La$_2$Zn$_5$Pb (space group No. 63) was studied in r2SCAN, where its Im ε$_{inter}$ at ħω = 3 eV equals 15 and its Im ε$_{inter}$ at ħω = 5 eV equals 7.4. Within r2SCAN, Ti4GeAsN2 (space group P-6m2) is found to have an Im ε$_{inter}$ at ħω = 0.5 eV of 66, an Im ε$_{inter}$ at ħω = 0.75 eV of 46, an Im ε$_{inter}$ at ħω = 1 eV of 39, an Im ε$_{inter}$ at ħω = 1.25 eV of 30, an Im ε$_{inter}$ at ħω = 1.5 eV of 24 and an Im ε$_{inter}$ at ħω = 2 eV of 24. Within r2SCAN, Rh2ZnIn (space group P4/mmm) is found to have an Im ε$_{inter}$ at ħω = 0.5 eV of 14, an Im ε$_{inter}$ at ħω = 0.75 eV of 16, an Im ε$_{inter}$ at ħω = 1 eV of 17, an Im ε$_{inter}$ at ħω = 1.25 eV of 18, an Im ε$_{inter}$ at ħω = 1.5 eV of 19 and an Im ε$_{inter}$ at ħω = 2 eV of 18. Within r2SCAN, ScTi$_2$Nb (space group No. 123) is found to have an Im ε$_{inter}$ at ħω = 3 eV of 15 and an Im ε$_{inter}$ at ħω = 5 eV of 8.1. YbAgGe (space group P-62m) was studied in r2SCAN, where its Im ε$_{inter}$ at ħω = 0.5 eV equals 39, its Im ε$_{inter}$ at ħω = 0.75 eV equals 26, its Im ε$_{inter}$ at ħω = 1 eV equals 17, its Im ε$_{inter}$ at ħω = 1.25 eV equals 11, its Im ε$_{inter}$ at ħω = 1.5 eV equals 11 and its Im ε$_{inter}$ at ħω = 2 eV equals 15. ZrCuSn (space group P63/mmc) was studied in r2SCAN, where its Im ε$_{inter}$ at ħω = 3 eV equals 14 and its Im ε$_{inter}$ at ħω = 5 eV equals 12. Mn3Zn5 (space group Cmmm) was studied in r2SCAN, where its Im ε$_{inter}$ at ħω = 3 eV equals 15 and its Im ε$_{inter}$ at ħω = 5 eV equals 7.9. BaPtGe$_2$ (space group No. 63) was studied in r2SCAN, where its Im ε$_{inter}$ at ħω = 3 eV equals 11 and its Im ε$_{inter}$ at ħω = 5 eV equals 7.0. ordered Ba$_{0.2}$Ca$_{0.8}$Mg (space group No. 123) was studied in r2SCAN, where its Im ε$_{inter}$ at ħω = 3 eV equals 5.0 and its Im ε$_{inter}$ at ħω = 5 eV equals 2.0. LaAu$_3$Zn$_2$ (space group No. 63) was studied in r2SCAN, where its Im ε$_{inter}$ at ħω = 3 eV equals 9.6 and its Im ε$_{inter}$ at ħω = 5 eV equals 6.5. LaZr$_2$Rh$_2$ (space group No. 139) was studied in r2SCAN, where its Im ε$_{inter}$ at ħω = 0.5 eV equals 54, its Im ε$_{inter}$ at ħω = 0.75 eV equals 31, its Im ε$_{inter}$ at ħω = 1 eV equals 25, its Im ε$_{inter}$ at ħω = 1.25 eV equals 26, its Im ε$_{inter}$ at ħω = 1.5 eV equals 25 and its Im ε$_{inter}$ at ħω = 2 eV equals 21. Within r2SCAN, Sr3Zn2Ge4 (space group C2/m) is found to have an Im ε$_{inter}$ at ħω = 3 eV of 15 and an Im ε$_{inter}$ at ħω = 5 eV of 7.0. Within r2SCAN, Na2Ca2Ta3O10 (space group I4/mmm) is found to have an Im ε$_{inter}$ at ħω = 0.5 eV of 5.1, an Im ε$_{inter}$ at ħω = 0.75 eV of 1.5, an Im ε$_{inter}$ at ħω = 1 eV of 0.49, an Im ε$_{inter}$ at ħω = 1.25 eV of 0.38, an Im ε$_{inter}$ at ħω = 1.5 eV of 0.26 and an Im ε$_{inter}$ at ħω = 2 eV of 0.12. La$_4$AgGa (space group No. 124) was studied in r2SCAN, where its Im ε$_{inter}$ at ħω = 0.5 eV equals 103, its Im ε$_{inter}$ at ħω = 0.75 eV equals 72, its Im ε$_{inter}$ at ħω = 1 eV equals 52, its Im ε$_{inter}$ at ħω = 1.25 eV equals 43, its Im ε$_{inter}$ at ħω = 1.5 eV equals 32 and its Im ε$_{inter}$ at ħω = 2 eV equals 21. Within r2SCAN+rVV10, Ba3Nb2O7 (space group Cmmm) is found to have an Im ε$_{inter}$ at ħω = 0.5 eV of 0.95, an Im ε$_{inter}$ at ħω = 0.75 eV of 8.9, an Im ε$_{inter}$ at ħω = 1 eV of 17, an Im ε$_{inter}$ at ħω = 1.25 eV of 2.9, an Im ε$_{inter}$ at ħω = 1.5 eV of 1.7 and an Im ε$_{inter}$ at ħω = 2 eV of 0.69. Within r2SCAN, Ca2Pd6BiSb (space group C2/m) is found to have an Im ε$_{inter}$ at ħω = 3 eV of 10 and an Im ε$_{inter}$ at ħω = 5 eV of 4.9. Within r2SCAN, Hf4AlAsN2 (space group P-6m2) is found to have an Im ε$_{inter}$ at ħω = 3 eV of 14 and an Im ε$_{inter}$ at ħω = 5 eV of 7.1. Within r2SCAN, Mg$_5$NiAg$_4$ (space group No. 123) is found to have an Im ε$_{inter}$ at ħω = 0.5 eV of 60, an Im ε$_{inter}$ at ħω = 0.75 eV of 30, an Im ε$_{inter}$ at ħω = 1 eV of 13, an Im ε$_{inter}$ at ħω = 1.25 eV of 10, an Im ε$_{inter}$ at ħω = 1.5 eV of 11 and an Im ε$_{inter}$ at ħω = 2 eV of 16. Within r2SCAN, LaMg$_{11}$Ag (space group No. 12) is found to have an Im ε$_{inter}$ at ħω = 0.5 eV of 108, an Im ε$_{inter}$ at ħω = 0.75 eV of 70, an Im ε$_{inter}$ at ħω = 1 eV of 51, an Im ε$_{inter}$ at ħω = 1.25 eV of 44, an Im ε$_{inter}$ at ħω = 1.5 eV of 39 and an Im ε$_{inter}$ at ħω = 2 eV of 17. Within r2SCAN, LaNi4Si (space group Cmmm) is found to have an Im ε$_{inter}$ at ħω = 3 eV of 11 and an Im ε$_{inter}$ at ħω = 5 eV of 7.2. Within r2SCAN, Ni9AlAs2 (space group P4/mmm) is found to have an Im ε$_{inter}$ at ħω = 0.5 eV of 41, an Im ε$_{inter}$ at ħω = 0.75 eV of 38, an Im ε$_{inter}$ at ħω = 1 eV of 44, an Im ε$_{inter}$ at ħω = 1.25 eV of 66, an Im ε$_{inter}$ at ħω = 1.5 eV of 57 and an Im ε$_{inter}$ at ħω = 2 eV of 26. Within r2SCAN, Am$_2$ON (space group No. 166) is found to have an Im ε$_{inter}$ at ħω = 0.5 eV of 21, an Im ε$_{inter}$ at ħω = 0.75 eV of 8.9, an Im ε$_{inter}$ at ħω = 1 eV of 6.4, an Im ε$_{inter}$ at ħω = 1.25 eV of 5.7, an Im ε$_{inter}$ at ħω = 1.5 eV of 8.4 and an Im ε$_{inter}$ at ħω = 2 eV of 5.9. Within r2SCAN, Zr2Ir3Pt3 (space group Pmmm) is found to have an Im ε$_{inter}$ at ħω = 0.5 eV of 27, an Im ε$_{inter}$ at ħω = 0.75 eV of 29, an Im ε$_{inter}$ at ħω = 1 eV of 27, an Im ε$_{inter}$ at ħω = 1.25 eV of 25, an Im ε$_{inter}$ at ħω = 1.5 eV of 24 and an Im ε$_{inter}$ at ħω = 2 eV of 21. Within r2SCAN, ScNb$_3$In$_2$C$_2$ (space group No. 156) is found to have an Im ε$_{inter}$ at ħω = 3 eV of 19 and an Im ε$_{inter}$ at ħω = 5 eV of 11. Within r2SCAN, MgAl5 (space group P-6m2) is found to have an Im ε$_{inter}$ at ħω = 0.5 eV of 256, an Im ε$_{inter}$ at ħω = 0.75 eV of 129, an Im ε$_{inter}$ at ħω = 1 eV of 87, an Im ε$_{inter}$ at ħω = 1.25 eV of 73, an Im ε$_{inter}$ at ħω = 1.5 eV of 35 and an Im ε$_{inter}$ at ħω = 2 eV of 16. USnTe (space group No. 129) was studied in r2SCAN+rVV10, where its Im ε$_{inter}$ at ħω = 3 eV equals 11 and its Im ε$_{inter}$ at ħω = 5 eV equals 10. Within r2SCAN, LaY3Au4 (space group R-3m) is found to have an Im ε$_{inter}$ at ħω = 0.5 eV of 75, an Im ε$_{inter}$ at ħω = 0.75 eV of 48, an Im ε$_{inter}$ at ħω = 1 eV of 34, an Im ε$_{inter}$ at ħω = 1.25 eV of 16, an Im ε$_{inter}$ at ħω = 1.5 eV of 10 and an Im ε$_{inter}$ at ħω = 2 eV of 9.3. Y6NiRh5 (space group Cmmm) was studied in r2SCAN, where its Im ε$_{inter}$ at ħω = 0.5 eV equals 93, its Im ε$_{inter}$ at ħω = 0.75 eV equals 41, its Im ε$_{inter}$ at ħω = 1 eV equals 28, its Im ε$_{inter}$ at ħω = 1.25 eV equals 21, its Im ε$_{inter}$ at ħω = 1.5 eV equals 15 and its Im ε$_{inter}$ at ħω = 2 eV equals 8.8. FeCoZnGe (space group No. 119) was studied in r2SCAN, where its Im ε$_{inter}$ at ħω = 0.5 eV equals 20, its Im ε$_{inter}$ at ħω = 0.75 eV equals 29, its Im ε$_{inter}$ at ħω = 1 eV equals 33, its Im ε$_{inter}$ at ħω = 1.25 eV equals 32, its Im ε$_{inter}$ at ħω = 1.5 eV equals 32 and its Im ε$_{inter}$ at ħω = 2 eV equals 21. Within r2SCAN, Sc$_5$Ir$_6$Ga (space group No. 71) is found to have an Im ε$_{inter}$ at ħω = 0.5 eV of 109, an Im ε$_{inter}$ at ħω = 0.75 eV of 105, an Im ε$_{inter}$ at ħω = 1 eV of 60, an Im ε$_{inter}$ at ħω = 1.25 eV of 41, an Im ε$_{inter}$ at ħω = 1.5 eV of 29 and an Im ε$_{inter}$ at ħω = 2 eV of 16. Sr$_2$RhZrO$_6$ (space group No. 225) was studied in r2SCAN, where its Im ε$_{inter}$ at ħω = 3 eV equals 0.68 and its Im ε$_{inter}$ at ħω = 5 eV equals 5.2. Within r2SCAN+rVV10, Rb$_2$Te$_2$Se$_3$ (space group No. 12) is found to have an Im ε$_{inter}$ at ħω = 0.5 eV of 3.4, an Im ε$_{inter}$ at ħω = 0.75 eV of 9.9, an Im ε$_{inter}$ at ħω = 1 eV of 16, an Im ε$_{inter}$ at ħω = 1.25 eV of 15, an Im ε$_{inter}$ at ħω = 1.5 eV of 7.0 and an Im ε$_{inter}$ at ħω = 2 eV of 6.1.